DFT results

Calculations on CuIn5 (I4/mcm) with r²SCAN yield a spectral reflectance R(λ) at 450 nm of 86 %, a spectral reflectance R(λ) at 550 nm of 86 %, a spectral reflectance R(λ) at 633 nm of 86 % and a spectral reflectance R(λ) at 650 nm of 86 %.
With r²SCAN, we obtain for ordered Sr0.25Ca0.75Pt2 (R3m) a spectral reflectance R(λ) at 450 nm of 51 %, a spectral reflectance R(λ) at 550 nm of 60 %, a spectral reflectance R(λ) at 633 nm of 60 % and a spectral reflectance R(λ) at 650 nm of 61 %.
Calculations on CaGa4 (I4/mmm) with r²SCAN yield a spectral reflectance R(λ) at 450 nm of 63 %, a spectral reflectance R(λ) at 550 nm of 61 %, a spectral reflectance R(λ) at 633 nm of 58 % and a spectral reflectance R(λ) at 650 nm of 58 %.
Calculations on La2CuZn4Al3 (P-4m2) with r²SCAN yield a spectral reflectance R(λ) at 450 nm of 54 %, a spectral reflectance R(λ) at 550 nm of 55 %, a spectral reflectance R(λ) at 633 nm of 55 % and a spectral reflectance R(λ) at 650 nm of 54 %.
Calculations on VRu3Ga2 (P4/mmm) with r²SCAN yield a spectral reflectance R(λ) at 450 nm of 60 %, a spectral reflectance R(λ) at 550 nm of 59 %, a spectral reflectance R(λ) at 633 nm of 57 % and a spectral reflectance R(λ) at 650 nm of 56 %.
Calculations on V3Ru (Fm-3m) with r²SCAN yield a spectral reflectance R(λ) at 450 nm of 59 %, a spectral reflectance R(λ) at 550 nm of 62 %, a spectral reflectance R(λ) at 633 nm of 64 % and a spectral reflectance R(λ) at 650 nm of 64 %.
Calculations on Nb2Ni2Pt (P4/mbm) with r²SCAN yield a spectral reflectance R(λ) at 450 nm of 59 %, a spectral reflectance R(λ) at 550 nm of 55 %, a spectral reflectance R(λ) at 633 nm of 51 % and a spectral reflectance R(λ) at 650 nm of 51 %.
With r²SCAN, we obtain for Ti2PdPt3 (Cmmm) a spectral reflectance R(λ) at 450 nm of 56 %, a spectral reflectance R(λ) at 550 nm of 57 %, a spectral reflectance R(λ) at 633 nm of 56 % and a spectral reflectance R(λ) at 650 nm of 57 %.
Calculations on ScIn2 (I41/amd) with r²SCAN yield a spectral reflectance R(λ) at 450 nm of 57 %, a spectral reflectance R(λ) at 550 nm of 62 %, a spectral reflectance R(λ) at 633 nm of 64 % and a spectral reflectance R(λ) at 650 nm of 64 %.
With r²SCAN, we obtain for NiRh3Pt4 (I4/mmm) a spectral reflectance R(λ) at 450 nm of 72 %, a spectral reflectance R(λ) at 550 nm of 75 %, a spectral reflectance R(λ) at 633 nm of 77 % and a spectral reflectance R(λ) at 650 nm of 77 %.
With r²SCAN, we obtain for URuH5 (Immm) a spectral reflectance R(λ) at 450 nm of 29 %, a spectral reflectance R(λ) at 550 nm of 26 %, a spectral reflectance R(λ) at 633 nm of 38 % and a spectral reflectance R(λ) at 650 nm of 39 %.
With r²SCAN, we obtain for NiPtCu6 (P4/mmm) a spectral reflectance R(λ) at 450 nm of 60 %, a spectral reflectance R(λ) at 550 nm of 61 %, a spectral reflectance R(λ) at 633 nm of 65 % and a spectral reflectance R(λ) at 650 nm of 66 %.